First-principles data

Tl₉Te₇ (C2/m), element: Te | r2SCAN | average screening-induced shift of the tellurium 3d5/2 level 0.18 eV